Computed values

F6LiRh (space group R-3); MACE-MPA-0 (machine-learned potential); volume of the conventional unit cell (hexagonal axes) 327.3 Å³; number of atoms in the cell 24; volume per atom 13.64 Å³
As5Ga3In4Sb2 (space group R3m); PBEsol; volume of the conventional unit cell (hexagonal axes) 1155 Å³; number of atoms in the cell 42
cesium tetrahydridoborate (space group F-43m); PBEsol; volume of the conventional unit cell 376.7 Å³; number of atoms in the cell 24
CaClF (space group P3m1); LDA; volume of the conventional unit cell (Z = 3) 169.3 Å³; volume per atom 18.81 Å³
Al4Co5W (space group P4/mmm); r2SCAN; volume of the conventional unit cell (10 atoms) 115.2 Å³
CSbTa2 (space group P6_3/mmc); PBEsol; volume of the conventional unit cell (8 atoms) 123.5 Å³; volume per atom 15.44 Å³
1T-stannic selenide; rev-vdW-DF2; volume of the conventional unit cell (3 atoms) 80.71 Å³
CoCuNiSn2 (space group P3m1); LDA; volume of the conventional unit cell 75.63 Å³; number of atoms in the cell 5
AgCsNa2O2 (space group Fmmm); HSE06; volume of the conventional unit cell 462.9 Å³; number of formula units Z 4; volume per atom 19.29 Å³
CuHfIr (space group Cmcm); AM05; volume of the conventional unit cell (Z = 4) 188.3 Å³
SrCuAgPbSSe3 (space group P1); MACE-MPA-0 (machine-learned potential); volume of the conventional unit cell (Z = 1) 205.4 Å³
OS2Sn6Te3 (space group C2/m); PBEsol; volume of the conventional unit cell (24 atoms) 608.7 Å³
Fe2Mg3Y4 (space group P2/m); MS-B86bl; volume of the conventional unit cell 224.5 Å³; number of atoms in the cell 9
ferroelectric lithium metaniobate (space group R3c); PW91; volume of the conventional unit cell (hexagonal axes, 30 atoms) 328.2 Å³
IKO3 (space group P2_1/m); SevenNet-0 (machine-learned potential) (remark: doubtful: it relaxed to a cell whose proportions differ from the given one's by over 8%); volume of the conventional unit cell (10 atoms) 212.0 Å³
KNaSe (space group F-43m); r2SCAN; volume of the conventional unit cell (12 atoms) 390.0 Å³; volume per atom 32.50 Å³
Co (space group Fm-3m); PBE; volume of the conventional unit cell (4 atoms) 43.41 Å³
CuAu-ordered InGaSb2 (space group P-4m2); PBEsol; volume of the conventional unit cell (4 atoms) 126.2 Å³
zinc-blende ZrC (space group F-43m); LDA; volume of the conventional unit cell 124.7 Å³; number of atoms in the cell 8
Ge3Ni4Si (space group Pm); PBEsol; volume of the conventional unit cell 102.4 Å³; number of formula units Z 1; volume per atom 12.80 Å³
GeSiTe3 (space group P-31m); HSE06; volume of the conventional unit cell 301.3 Å³; number of formula units Z 2; volume per atom 30.13 Å³
SrTa2O6 (space group P-31m); PET-OMat-S (machine-learned potential); volume of the conventional unit cell 133.8 Å³; number of formula units Z 1
BiGeSb3Se7 (space group P3m1); LDA; volume of the conventional unit cell 298.4 Å³; number of atoms in the cell 12; volume per atom 24.86 Å³
Ca3GeIn3Pd2 (space group P-62m); PBEsol; volume of the conventional unit cell 202.2 Å³; number of atoms in the cell 9